Crystal & Space group & Method & Ba 5d contribution to N(E$_F$) in states per eV per Ba atom & Os 5d contribution to N(E$_F$) in states per eV per Os atom & O 2p contribution to N(E$_F$) in states per eV per O atom \\
\hline
triclinic barium osmium oxide Ba$_3$OsO$_6$ & P$\bar{1}$ & DFT-r2SCAN & 0.063 & 1.14 & 0.18 \\